Simulation summary

* MgZrNi2Bi2 [I-42d], (001) surface, ending in MgZrBi2 over 2 Ni, from the bulk band edges: r2SCAN meta-GGA conduction band minimum below the vacuum level 3.37 eV
* lithium chloride, (110) surface slab, about 12 Å thick, with Na for the outermost Li: r2SCAN meta-GGA conduction band minimum below the vacuum level 1.42 eV
* rubidium fluorosulfite [P2_1/m], (11-1) surface plane, outermost layer O, subsurface SF, from the bulk band edges: HSE06 hybrid DFT conduction band minimum below the vacuum level 1.45 eV
* ordered PbS0.2Se0.4Te0.4 [C2/m], (010) surface plane, 8.8 Å film: r2SCAN meta-GGA conduction band minimum below the vacuum level 3.50 eV
* KLiS [P4/nmm], (100) surface plane, 4.3 Å film: DFT-LDA conduction band minimum below the vacuum level 1.46 eV
* smithsonite (zinc carbonate) [R-3c], (10-17) surface plane, outermost layer half a plane of ZnO2, subsurface CO and ZnO2, from the bulk band edges: r2SCAN meta-GGA conduction band minimum below the vacuum level 2.89 eV
* Tb3WO6(BO3) [P6_3], (10-10) surface plane, outermost layer O, subsurface O and O, from the bulk band edges: r2SCAN meta-GGA (remark: 4f levels left out) conduction band minimum below the vacuum level 4.18 eV
* ordered CuGaTe0.5S1.5 [C2], (11-1) surface plane, outermost layer CuGaTeS, subsurface Ga, from the bulk band edges: r2SCAN meta-GGA conduction band minimum below the vacuum level 4.26 eV